Calculated properties

## TiTa4 (space group R-3m, #166)
PBEsol+DMFT results
electronic heat capacity coefficient γ: 18.340 mJ/(mol K²)

## Ru7Al2 (space group P-3m1, #164)
PBEsol+DMFT results
electronic heat capacity coefficient γ: 46.557 mJ/(mol K²)

## LaCo2AsN (space group Cmcm, #63), (100) face, film 7.5 angstroms in thickness
PBEsol+DMFT results
electronic heat capacity coefficient γ: 21.475 mJ/(mol K²)

## Ta3WRu2 (space group P4/mmm)
PBEsol+DMFT results
electronic heat capacity coefficient γ: 10.068 mJ/(mol K²)